Formula & Space group & Functional & Result \\
\hline
metacinnabar (mercuric sulfide) & - & DFT (PBE) & volume of the unit cell (8 atoms) 216.4 Å³ \\
PtRuScZr & F$\bar{4}$3m, No. 216 & DFT (PBEsol) & volume of the conventional unit cell (Z = 4) 272.9 Å³ \\
CsScSe$_2$ & P6$_3$/mmc, No. 194 & r²SCAN+rVV10 & volume of the conventional unit cell 229.3 Å³; number of formula units Z 2 \\
KPd$_2$Sb$_2$ & I4/mmm, No. 139 & r2SCAN meta-GGA & conventional cell volume 246.0 Å³; number of atoms in the cell 10 \\
CoFe2O4 & Fd-3m & DFT (PBEsol) & conventional cell volume (Z = 8) 515.2 Å³; volume per atom 9.200 Å³ \\
diplatinum silicide & I4/mmm, No. 139 & r2SCAN meta-GGA & conventional cell volume (6 atoms) 92.84 Å³ \\
F$_6$MgV & I4/mmm, No. 139 & r2SCAN meta-GGA & unit-cell volume (Z = 2) 220.7 Å³; volume per atom 13.80 Å³ \\
AlN$_2$Ti & P4/mmm, No. 123 & r2SCAN meta-GGA & cell volume (4 atoms) 36.04 Å³ \\
Y3SiC & Pm-3m & r2SCAN meta-GGA & unit cell volume 110.3 Å³; number of formula units Z 1 \\
Sb2SiTe5 & P-1 & r²SCAN+rVV10 & unit-cell volume (16 atoms) 517.0 Å³ \\
LaSi$_3$Y & Cmcm, No. 63 & r2SCAN meta-GGA & unit cell volume 431.8 Å³; number of formula units Z 4 \\
orthorhombic zinc tin nitride & Pna2$_1$, No. 33 & PET-OMAD-S (machine-learned potential) & volume of the conventional unit cell (Z = 4) 214.5 Å³; volume per atom 13.41 Å³ \\